| Formula | Symmetry | System | Functional | Remark | Result |
|---|---|---|---|---|---|
| non-crystalline Al₀.₂₅Si₀.₁₂₅O₀.₆₂₅ | - | Cr substituting for Si (Cr_{Si}) | HSE06 | this method missed its lab check; a learned potential made the glass; HSE06 spreads holes too much in silica | spread (1σ) across sites of the vertical defect level above E_v for charge +1 to 0 0.43 eV; spread (1σ) across sites of the vertical defect level above E_v for charge 0 to -1 0.64 eV; spread (1σ) across sites of the vertical defect level above E_v for charge -1 to 0 0.71 eV; spread (1σ) across sites of the vertical defect level above E_v for charge -2 to -1 0.67 eV |
| Na₂Cm₂Ti₃O₁₀ | I4/mmm, No. 139 | - | r²SCAN | - | V_zz(Na) -0.68 ×10²¹ V/m²; electric field gradient asymmetry η at the sodium nucleus 0.00; unsigned quadrupole coupling constant (QCC) of Na 1.71 MHz; max. NQR freq. (Na) 0.854 MHz |